DFT results

| crystal | space group | functional | result |
|---|---|---|---|
| cubic scandium monotelluride (ScTe) | Fm-3m | r2SCAN+rVV10 | cell volume (Z = 4) 201.9 Å³ |
| monoclinic ZrWN | Cm | PET-MAD-S 1.6 (machine-learned potential) | volume of the unit cell (18 atoms) 247.1 Å³ |
| rhombohedral Cs5CuAs2 | R-3m | HSE06 hybrid DFT | unit cell volume (hexagonal axes, Z = 3) 952.2 Å³ |
| SrIr2As2 | I4/mmm | PET-MAD-S 1.6 (machine-learned potential) | conventional cell volume (10 atoms) 201.7 Å³ |
| cubic sodium hexafluoroarsenate (NaAsF6) | Fm-3m | MACE-MPA-0 (machine-learned potential) | unit cell volume (32 atoms) 557.0 Å³ |
| rhombohedral TlGeF3 | R3m | r2SCAN+rVV10 | cell volume (hexagonal axes, 15 atoms) 275.9 Å³; volume per atom 18.39 Å³ |
| orthorhombic InAl3P3As | Amm2 | GFN1-xTB (tight binding) | volume of the unit cell 362.6 Å³; number of formula units Z 2 |
| hexagonal BaAg4Zn | P-6m2 | MACE-MPA-0 (machine-learned potential) | unit cell volume (6 atoms) 139.3 Å³ |
| tetragonal BST50 (BaSrTi2O6) | P4mm | PET-OMAD-S (machine-learned potential) | unit cell volume 122.4 Å³; number of atoms in the cell 10 |
| SrRhGeSi2 | I4mm | r2SCAN meta-GGA | conventional cell volume (Z = 2) 187.5 Å³ |
| triclinic C12H36Cl12O6S6Tc3 | P-1 | BEEF-vdW | unit cell volume (75 atoms) 1102 Å³ |
| rhombohedral NiPdO3 | R-3 | r2SCAN+U | unit cell volume (hexagonal axes) 309.3 Å³; number of atoms in the cell 30 |
| trigonal strontium zinc oxide (SrZnO2) | P3_121 | HSE06 hybrid DFT | volume of the unit cell 183.0 Å³; number of atoms in the cell 12 |
| monoclinic Cd2Zn4STe2Se3 | Cm | HSE06 hybrid DFT | unit cell volume 632.0 Å³; number of formula units Z 2; volume per atom 26.33 Å³ |
| cubic Ni2In | Fd-3m | DFT-LDA | cell volume (24 atoms) 311.0 Å³ |
| B2 TiAl | Pm-3m | MACE-MPA-0 (machine-learned potential) | conventional cell volume (Z = 1) 32.71 Å³ |
| tetragonal Ba2BiTaO6 | P4/mmm | DFT (PBE) | cell volume V (Z = 1) 162.3 Å³; volume per atom 16.23 Å³ |
| calcite-type cadmium carbonate | - | MACE-MPA-0 (a learned potential that was trained on PBE), at its own relaxed structure and not DFT's | volume of the unit cell (hexagonal axes) 359.4 Å³; number of atoms in the cell 30 |
| tetragonal LaFe2Al2B | P4/mmm | r2SCAN meta-GGA | volume of the unit cell (6 atoms) 95.40 Å³ |
| spinel ZnIn2O4 | Fd-3m | PET-OMAD-S (machine-learned potential) | volume of the conventional unit cell (Z = 8) 711.9 Å³ |
| silver (Ag) | - | DFT-LDA | cell volume V 64.44 Å³; number of atoms in the cell 4; volume per atom 16.11 Å³ |
| orthorhombic Sn2BiTaO6 | Amm2 | r2SCAN+rVV10 | cell volume (20 atoms) 319.8 Å³; volume per atom 15.99 Å³ |
| tetragonal Ta2SbAsO10 | P-4 | SevenNet-0 (machine-learned potential) | cell volume V (14 atoms) 188.0 Å³; volume per atom 13.43 Å³ |
| tetragonal GeBi2S2Te2 | I-4m2 | MACE-MPA-0 (machine-learned potential) | cell volume V (14 atoms) 405.4 Å³ |
| orthorhombic ZrGeTe4 | Cmc2_1 | PBE+D3(BJ) | volume of the unit cell (24 atoms) 674.5 Å³ |
| rhombohedral VAlO2 | R-3m | DFT (PBEsol) | cell volume (hexagonal axes) 123.0 Å³; number of atoms in the cell 12 |
| tetragonal Hf3V2C3N2 | I4/mmm | DFT (PBEsol) | conventional cell volume 214.0 Å³; number of atoms in the cell 20; volume per atom 10.70 Å³ |
| naquite (iron monosilicide) | - | BLYP | cell volume V 92.40 Å³; number of formula units Z 4 |
| cubic Y2CuAl | Fm-3m | WC | unit-cell volume (16 atoms) 351.1 Å³ |
| rhombohedral Sc4RhAu2Ag | R-3m | SevenNet-l3i5 (machine-learned potential) | cell volume (hexagonal axes) 462.0 Å³; number of atoms in the cell 24 |
| tetragonal InAlSe2 | I4/mcm | r2SCAN+rVV10 | conventional cell volume 405.4 Å³; number of formula units Z 4; volume per atom 25.34 Å³ |
| rhombohedral HgZnSeS | R3m | HSE06 hybrid DFT | volume of the unit cell (hexagonal axes) 294.0 Å³; number of formula units Z 3 |